Computed values

VMoPt2 (P4/mmm) by DFT-r2SCAN -> imaginary part of the interband dielectric function at 3 eV 25, imaginary part of the interband dielectric function at 5 eV 9.9
ZrAuGe (Pnma, orthorhombic) by DFT-r2SCAN -> imaginary part of the interband dielectric function at 3 eV 17, imaginary part of the interband dielectric function at 5 eV 10
ScZnGa (P6<sub>3</sub>/mmc, hexagonal) by DFT-r2SCAN -> imaginary part of the interband dielectric function at 0.5 eV 66, imaginary part of the interband dielectric function at 0.75 eV 25, imaginary part of the interband dielectric function at 1 eV 20, imaginary part of the interband dielectric function at 1.25 eV 21, imaginary part of the interband dielectric function at 1.5 eV 20, imaginary part of the interband dielectric function at 2 eV 13
Hf<sub>3</sub>TiFe<sub>4</sub> (P4/mmm, tetragonal) by DFT-r2SCAN -> imaginary part of the interband dielectric function at 3 eV 26, imaginary part of the interband dielectric function at 5 eV 12
ZrOs2 (P63/mmc) by DFT-r2SCAN -> imaginary part of the interband dielectric function at 0.5 eV 128, imaginary part of the interband dielectric function at 0.75 eV 79, imaginary part of the interband dielectric function at 1 eV 59, imaginary part of the interband dielectric function at 1.25 eV 51, imaginary part of the interband dielectric function at 1.5 eV 39, imaginary part of the interband dielectric function at 2 eV 34
La<sub>5</sub>PdZn<sub>4</sub> (P4/mmm, tetragonal) by DFT-r2SCAN -> imaginary part of the interband dielectric function at 3 eV 8.5, imaginary part of the interband dielectric function at 5 eV 8.3
IrZn<sub>2</sub>Ga (P6<sub>3</sub>/mmc, hexagonal) by DFT-r2SCAN -> imaginary part of the interband dielectric function at 0.5 eV 53, imaginary part of the interband dielectric function at 0.75 eV 36, imaginary part of the interband dielectric function at 1 eV 23, imaginary part of the interband dielectric function at 1.25 eV 14, imaginary part of the interband dielectric function at 1.5 eV 8.8, imaginary part of the interband dielectric function at 2 eV 12
RbCuTiSe<sub>2</sub>S (Cmcm, orthorhombic) by DFT-r2SCAN -> imaginary part of the interband dielectric function at 0.5 eV 5.6, imaginary part of the interband dielectric function at 0.75 eV 5.6, imaginary part of the interband dielectric function at 1 eV 7.9, imaginary part of the interband dielectric function at 1.25 eV 8.9, imaginary part of the interband dielectric function at 1.5 eV 9.3, imaginary part of the interband dielectric function at 2 eV 8.1
YbGa<sub>2</sub>Ge<sub>3</sub> (Cmc2<sub>1</sub>, orthorhombic) by DFT-r2SCAN -> imaginary part of the interband dielectric function at 3 eV 28, imaginary part of the interband dielectric function at 5 eV 8.9
LaIrPtGa5 (Imm2) by DFT-r2SCAN -> imaginary part of the interband dielectric function at 3 eV 14, imaginary part of the interband dielectric function at 5 eV 8.6
TlSc<sub>3</sub>N<sub>2</sub> (P6<sub>3</sub>/mmc, hexagonal) by DFT-r2SCAN -> imaginary part of the interband dielectric function at 0.5 eV 21, imaginary part of the interband dielectric function at 0.75 eV 11, imaginary part of the interband dielectric function at 1 eV 8.1, imaginary part of the interband dielectric function at 1.25 eV 14, imaginary part of the interband dielectric function at 1.5 eV 21, imaginary part of the interband dielectric function at 2 eV 15
CaLa<sub>2</sub>Te<sub>3</sub> (Immm, orthorhombic) by r2SCAN+rVV10 -> imaginary part of the interband dielectric function at 0.5 eV 30, imaginary part of the interband dielectric function at 0.75 eV 8.8, imaginary part of the interband dielectric function at 1 eV 2.9, imaginary part of the interband dielectric function at 1.25 eV 2.1, imaginary part of the interband dielectric function at 1.5 eV 2.3, imaginary part of the interband dielectric function at 2 eV 3.0
La<sub>2</sub>Rh<sub>4</sub>PdGe<sub>3</sub> (P-4m2, tetragonal) by DFT-r2SCAN -> imaginary part of the interband dielectric function at 0.5 eV 82, imaginary part of the interband dielectric function at 0.75 eV 43, imaginary part of the interband dielectric function at 1 eV 39, imaginary part of the interband dielectric function at 1.25 eV 31, imaginary part of the interband dielectric function at 1.5 eV 24, imaginary part of the interband dielectric function at 2 eV 19
Hf<sub>3</sub>CoCu<sub>2</sub>Al<sub>3</sub> (P-62m, hexagonal) by DFT-r2SCAN -> imaginary part of the interband dielectric function at 3 eV 16, imaginary part of the interband dielectric function at 5 eV 8.7
Ni<sub>3</sub>Zn<sub>2</sub>Sb (P-3m1, trigonal) by DFT-r2SCAN -> imaginary part of the interband dielectric function at 0.5 eV 39, imaginary part of the interband dielectric function at 0.75 eV 19, imaginary part of the interband dielectric function at 1 eV 9.0, imaginary part of the interband dielectric function at 1.25 eV 7.3, imaginary part of the interband dielectric function at 1.5 eV 8.4, imaginary part of the interband dielectric function at 2 eV 15
MoCr<sub>3</sub> (Fm-3m, cubic) by DFT-r2SCAN -> imaginary part of the interband dielectric function at 0.5 eV 37, imaginary part of the interband dielectric function at 0.75 eV 16, imaginary part of the interband dielectric function at 1 eV 11, imaginary part of the interband dielectric function at 1.25 eV 14, imaginary part of the interband dielectric function at 1.5 eV 21, imaginary part of the interband dielectric function at 2 eV 36
Y<sub>6</sub>PtAs<sub>2</sub>Se<sub>3</sub> (C2/m, monoclinic) by DFT-r2SCAN -> imaginary part of the interband dielectric function at 0.5 eV 50, imaginary part of the interband dielectric function at 0.75 eV 25, imaginary part of the interband dielectric function at 1 eV 14, imaginary part of the interband dielectric function at 1.25 eV 9.6, imaginary part of the interband dielectric function at 1.5 eV 6.2, imaginary part of the interband dielectric function at 2 eV 4.6
MgZr<sub>2</sub>Ir<sub>5</sub>B<sub>2</sub> (P4/mbm, tetragonal) by DFT-r2SCAN -> imaginary part of the interband dielectric function at 3 eV 17, imaginary part of the interband dielectric function at 5 eV 12
Sc<sub>2</sub>TiPt<sub>3</sub> (Immm, orthorhombic) by DFT-r2SCAN -> imaginary part of the interband dielectric function at 0.5 eV 42, imaginary part of the interband dielectric function at 0.75 eV 38, imaginary part of the interband dielectric function at 1 eV 31, imaginary part of the interband dielectric function at 1.25 eV 31, imaginary part of the interband dielectric function at 1.5 eV 23, imaginary part of the interband dielectric function at 2 eV 19
BaPd<sub>2</sub>In<sub>3</sub> (Cmcm, orthorhombic) by DFT-r2SCAN -> imaginary part of the interband dielectric function at 0.5 eV 65, imaginary part of the interband dielectric function at 0.75 eV 45, imaginary part of the interband dielectric function at 1 eV 24, imaginary part of the interband dielectric function at 1.25 eV 20, imaginary part of the interband dielectric function at 1.5 eV 20, imaginary part of the interband dielectric function at 2 eV 15
Sc<sub>2</sub>RhAl (Fm-3m, cubic) by DFT-r2SCAN -> imaginary part of the interband dielectric function at 3 eV 14, imaginary part of the interband dielectric function at 5 eV 9.8
Zr<sub>6</sub>AgAu (Pm-3, cubic) by DFT-r2SCAN -> imaginary part of the interband dielectric function at 0.5 eV 66, imaginary part of the interband dielectric function at 0.75 eV 45, imaginary part of the interband dielectric function at 1 eV 53, imaginary part of the interband dielectric function at 1.25 eV 41, imaginary part of the interband dielectric function at 1.5 eV 45, imaginary part of the interband dielectric function at 2 eV 23
Ta2PdSe4S2 (C2/m) by r2SCAN+rVV10 -> imaginary part of the interband dielectric function at 3 eV 13, imaginary part of the interband dielectric function at 5 eV 10
Sc<sub>4</sub>IrGa<sub>3</sub> (P4/mmm, tetragonal) by DFT-r2SCAN -> imaginary part of the interband dielectric function at 0.5 eV 26, imaginary part of the interband dielectric function at 0.75 eV 24, imaginary part of the interband dielectric function at 1 eV 23, imaginary part of the interband dielectric function at 1.25 eV 35, imaginary part of the interband dielectric function at 1.5 eV 39, imaginary part of the interband dielectric function at 2 eV 24